DFT results

formula	space group	theory	result
Pd6Ti5Hf	Cmmm, orthorhombic	r²SCAN	E_hull 62 meV/atom; cohesive energy (E_coh) 5.08 eV per atom; density of states at the Fermi level 0.81 per eV per atom; Sommerfeld parameter γ from the bare DOS at EF 23.0 mJ/(mol K²); ρ 9.22 g cm⁻³; E_form (SOC) -0.551 eV per atom
VYb2GdO6	C2/m, monoclinic	r²SCAN+U	E_hull 158 meV/atom; density of states at the Fermi level 1.05 per eV per atom; Sommerfeld parameter γ from the bare DOS at EF 24.7 mJ/(mol K²); ρ 8.45 g cm⁻³; E_form (SOC) -3.252 eV per atom
Cu3NiCo4	R-3m, rhombohedral	PBEsol+DMFT	Sommerfeld constant 143.60 mJ/(mol K²)
O3-CoO2	-	PBEsol+DMFT	Sommerfeld constant 20.880 mJ/(mol K²)